| Compound | Symmetry | Theory | Unit-cell volume [Å³] | Number of formula units Z |
|---|---|---|---|---|
| Sr2RhPaO6 | Fm-3m | DFT-r2SCAN | 570.4 | 4 |